First-principles data

formula	space group	theory	conventional cell volume (Z = 2) [Å³]
Fe2Rh3Si	P-3m1	r2SCAN	156.7